First-principles data

When tetragonal zirconium titanium gold carbide (Zr2TiAuC) in P4/mmm, No. 123 is calculated with r²SCAN, the ε1 at 633 nm is 7.3 and the absorptive part ε2 of the complex permittivity for 633 nm light is 19.
When orthorhombic intermetallic Au3Zn2Al in Cmmm, No. 65 is calculated with r²SCAN, the ε1 at 633 nm is -18 and the absorptive part ε2 of the complex permittivity for 633 nm light is 24.
When orthorhombic intermetallic Nb2Au2Al in Cmmm, No. 65 is calculated with r²SCAN, the ε1 at 633 nm is 4.7 and the absorptive part ε2 of the complex permittivity for 633 nm light is 21.
We ran r²SCAN on tetragonal intermetallic CaGa3Al4 in P4/mmm, No. 123 and found that its ε1 at 633 nm is -3.1 and its absorptive part ε2 of the complex permittivity for 633 nm light is 31.